- Bi2PoO2 (I4/mmm): r²SCAN unit cell volume 211.1 Å³, number of formula units Z 2, volume per atom 21.11 Å³
- hexagonal ThNi3Pt2 (P6/mmm): r²SCAN unit cell volume 280.6 Å³, number of formula units Z 3, volume per atom 15.59 Å³
- orthorhombic Cs4Li2WNiAs4 (I222): r2SCAN+rVV10 unit cell volume 655.9 Å³, number of atoms in the cell 24
- MgYCuGa (F-43m): r²SCAN unit cell volume 304.5 Å³, number of formula units Z 4
- monoclinic Cs2Au2CdBi2 (C2/m): HSEsol unit cell volume (14 atoms) 626.5 Å³
- Pd3Au (Cmmm): CHGNet 0.3.0 (machine-learned potential) unit cell volume (8 atoms) 128.3 Å³
- hexagonal PtAl3 (P-6m2): vdW-DF2 unit cell volume 70.07 Å³, number of atoms in the cell 4
- rhombohedral Ti3ZnN (R-3m): PET-MAD-S 1.6 (machine-learned potential) unit cell volume (hexagonal axes) 204.6 Å³, number of formula units Z 3, volume per atom 13.64 Å³